First-principles data

At the DFT (r2SCAN) level, LiZnPS4 (I-4) shows a unit cell volume (14 atoms) of 298.9 Å³. According to DFT (PBEsol), tetragonal Sr₂HfSnO₆ (No. 87) has a cell volume V (20 atoms) of 266.9 Å³. According to DFT-LDA, cubic Mg₃CTe (No. 221) has a unit cell volume of 85.82 Å³, a number of formula units Z of 1 and a volume per atom of 17.16 Å³. According to DFT (r2SCAN), Sm18Si4As17 (P-3m1) has a cell volume (39 atoms) of 992.5 Å³. According to DFT (PBEsol), orthorhombic TiSiO₄ (No. 65) has a cell volume V of 109.3 Å³, a number of formula units Z of 2 and a volume per atom of 9.107 Å³. At the DFT (r2SCAN) level, cubic RbBF₄ (No. 216) shows a cell volume (24 atoms) of 400.3 Å³. According to PET-OMAD-S (machine-learned potential), rhombohedral HfWC₂ (No. 166) has a unit cell volume (hexagonal axes) of 133.0 Å³ and a number of formula units Z of 3. At the r2SCAN+D4 level, monoclinic IrTeI (No. 12) shows a cell volume V of 339.7 Å³, a number of atoms in the cell of 12 and a volume per atom of 28.31 Å³.